DFT results

Q: What does rev-vdW-DF2 give for monoclinic MoPt3Te8 (C2/m, No. 12)?
A: The volume of the conventional unit cell is 612.5 Å³ and the number of atoms in the cell is 24.

Task: estimate the r2SCAN result for orthorhombic VSi2 (Fddd, No. 70).
Answer: volume of the conventional unit cell (Z = 8) 300.2 Å³

Q: What does r2SCAN give for orthorhombic Pt4Sn (Imma, No. 74)?
A: The volume of the unit cell is 330.8 Å³ and the number of formula units Z is 4.

Q: What does optB86b-vdW give for tetragonal YNiHgSn2 (I-4m2, No. 119)?
A: The unit cell volume is 224.0 Å³ and the number of formula units Z is 2.

Task: estimate the HSE06 result for trigonal Cd6Zn2SSe7 (P3m1, No. 156).
Answer: unit-cell volume 433.2 Å³ and number of formula units Z 1

Q: What does HSE06 give for LaZr2Sn (Cmcm)?
A: The cell volume is 448.8 Å³, the number of formula units Z is 4 and the volume per atom is 28.05 Å³.

Q: What does PBE give for Ba2PdO3 (Immm)?
A: The unit-cell volume (12 atoms) is 214.1 Å³.

Q: What does rVV10 give for C3H5Br5NNb (Pna21)?
A: The unit cell volume is 1148 Å³ and the number of formula units Z is 4.

Q: What does r2SCAN+rVV10 give for Na2LiBr3 (Immm)?
A: The unit cell volume is 286.4 Å³, the number of formula units Z is 2 and the volume per atom is 23.87 Å³.

Q: What does PBEsol give for K2CuAuI6 (I4/mmm)?
A: The volume of the conventional unit cell is 739.7 Å³ and the number of formula units Z is 2.

Q: What does PBE give for hexagonal Sc6OsPd2 (P-62m, No. 189)?
A: The unit cell volume (9 atoms) is 185.3 Å³.

Task: estimate the PBEsol result for monoclinic LuScSi2O7 (C2, No. 5).
Answer: conventional cell volume 262.4 Å³ and number of formula units Z 2

Q: What does rigid-ion Morse (force field) give for orthorhombic SiO2 (Ibam, No. 72)?
A: The unit cell volume is 434.7 Å³ and the number of atoms in the cell is 36.

Task: estimate the PBEsol result for orthorhombic MnFeCoNi (Pmm2, No. 25) (remark: not the ground state).
Answer: unit cell volume 41.38 Å³ and number of atoms in the cell 4

Q: What does MACE-MPA-0 (machine-learned potential) give for trigonal TiTa3C2P2 (P3m1, No. 156)?
A: The conventional cell volume is 104.8 Å³ and the number of formula units Z is 1.

Q: What does PBE give for hexagonal TaNi3B4 (P6_3/m, No. 176)?
A: The unit cell volume is 145.0 Å³, the number of formula units Z is 2 and the volume per atom is 9.060 Å³.

Q: What does PBEsol give for monoclinic LiBiS (P2_1/m, No. 11)?
A: The cell volume V (6 atoms) is 144.6 Å³.

Task: estimate the PBEsol result for orthorhombic Cs2Ag2HfS4 (C222, No. 21).
Answer: unit cell volume 501.0 Å³ and number of formula units Z 2

Task: estimate the PBEsol result for MnCo2Al (I4/mmm).
Answer: unit cell volume (Z = 2) 88.79 Å³ and volume per atom 11.10 Å³

Task: estimate the PBE result for trigonal MgZn3O4 (P3m1, No. 156).
Answer: cell volume 98.77 Å³ and number of formula units Z 1

Task: estimate the r2SCAN result for cubic YZnF6 (Fm-3m, No. 225).
Answer: conventional cell volume 543.4 Å³, number of formula units Z 4 and volume per atom 16.98 Å³

Task: estimate the MACE-MPA-0 (machine-learned potential) result for monoclinic Zn4SeSTe2 (P2/m, No. 10).
Answer: conventional cell volume 166.3 Å³ and number of formula units Z 1

Task: estimate the r2SCAN result for tetragonal La2CuZn4Ga3 (P-4m2, No. 115).
Answer: cell volume 191.6 Å³ and number of atoms in the cell 10

Q: What does HSEsol give for Ag8Ga7BTe8S8 (P1)?
A: The unit cell volume (32 atoms) is 775.0 Å³.